Simulation summary

formula & symmetry & theory & bulk modulus B [GPa] & measured \\
\hline
Ag2 B1 Pt6 & Fm-3m, No. 225 & PET-MAD-S 1.6 (machine-learned potential) & 185 & - \\
Ag2 In2 Se6 Si1 & Cc, No. 9 & r²SCAN+rVV10 & 36 & - \\
Co2 Sn13 & P-1, No. 2 & r2SCAN & 54 & - \\
Ca1 O4 W1 & P2/c, No. 13 & r2SCAN & 84 & Ca1 O4 W1 (I41/a): bulk modulus = 78 GPa \\